| Crystal | Symmetry | Functional | Result |
|---|---|---|---|
| MoIrCo₆ | P4/mmm, #123 | GGA-PBEsol | unit cell volume 89.32 Å³; number of formula units Z 1 |
| SrCuGaF₆ | C2, #5 | r²SCAN | unit-cell volume (Z = 2) 258.5 Å³ |
| Zn₂N | Pnnm, #58 | PET-OMat-S (machine-learned potential) | unit-cell volume 75.98 Å³; number of atoms in the cell 6; volume per atom 12.66 Å³ |
| Sn₂GeO₆ | P4₂/mnm, #136 | r2SCAN+rVV10 | volume of the conventional unit cell (Z = 2) 198.7 Å³ |
| Pb₂CoNbO₆ | I4mm, #107 | r2SCAN+U | volume of the unit cell (20 atoms) 275.4 Å³; volume per atom 13.77 Å³ |
| PaIn₃ | Pm-3m, #221 | r2SCAN+rVV10 | unit-cell volume 98.36 Å³; number of formula units Z 1; volume per atom 24.59 Å³ |
| Co7Ni2 | P-31m | MACE-MPA-0 (machine-learned potential) | cell volume V (Z = 1) 98.41 Å³; volume per atom 10.93 Å³ |
| gray arsenic | - | GGA-PBEsol | unit cell volume (hexagonal axes, 6 atoms) 125.5 Å³ |